Calculated properties

[PET-OMat-S (machine-learned potential)] TiAg2 (P6/mmm): frequency of the lowest Γ-point optical mode (negative values denote imaginary frequencies) = 35.94 cm-1
[HSE06] NaBiHf2O6 (Imm2), +2% uniaxial strain along [001]: frequency of the lowest Γ-point optical mode (negative values denote imaginary frequencies) = 33.97 cm-1